{"compound": "AgKS3U", "space_group": "P2_1/m", "method": "r2SCAN+rVV10", "sizes of spin moments (with spin-orbit coupling, U) [μB]": 1.77, "net spin moment (with spin-orbit coupling) [μB per formula unit]": 1.89}
{"compound": "Au3Ba3Ca2", "space_group": "Cmcm", "method": "r²SCAN", "computed band gap with spin-orbit coupling [eV]": 0.00}
{"compound": "AmBr6Cs2", "space_group": "P-3m1", "method": "r2SCAN+rVV10 shifted to the HSE06 gap", "refractive index at long wavelengths": 2.31, "electronic permittivity": 5.33, "refractive index at 589 nm": 1.74, "birefringence at long wavelengths": 0.475, "birefringence at 589 nm": 0.645, "onset of direct absorption at 1 per μm [eV]": 0.85}
{"compound": "CrFeGaMn", "space_group": "I-4m2", "method": "r²SCAN", "unscreened plasma energy of free electrons [eV]": 3.37, "least unscreened plasma energy over polarisations [eV]": 3.07, "lowest plasmon [eV]": 16.63, "plasmonic quality −ε1/ε2 at 633 nm": 0.06, "sunlight absorbed by an opaque piece [%]": 43, "daylight through a 10 nm film [%]": 20}
{"compound": "Fe3Nb4Si5", "space_group": "Amm2", "method": "r²SCAN", "states at the Fermi level per eV per atom of its element (Nb 4d)": 0.47, "states at the Fermi level per eV per atom of its element (Fe 3d)": 0.74, "states at the Fermi level per eV per atom of its element (Si 3p)": 0.072}
{"compound": "C15H10F2O", "space_group": "P-1", "method": "r2SCAN+rVV10", "energy of formation [eV/atom]": -0.2}
{"compound": "Mn4NbTi3", "space_group": "Pmmm", "method": "r²SCAN", "log moment slope with log volume": 4.60, "hydrostatic bulk modulus [GPa]": 129}
{"compound": "BMoO3", "space_group": "R-3c", "system": "temperature: 300, mass of: Mo, mass: 45.0", "method": "Boltzmann equation in r2SCAN, with Mo's mass set to 45", "remark": "without scattering by spins", "lattice thermal conductivity along b at 300 K by the Boltzmann equation in r2SCAN, with one element's mass changed [W/(m K)]": 39.51, "lattice thermal conductivity along c at 300 K by the Boltzmann equation in r2SCAN, with one element's mass changed [W/(m K)]": 37.52}